Q: What does r²SCAN give for Ga2MoNb3C2 (space group P3m1)?
A: The unit cell volume (8 atoms) is 113.0 Å³.

Task: estimate the r²SCAN result for TiCuY2S5 (space group Cmc21).
Answer: unit cell volume (36 atoms) 674.6 Å³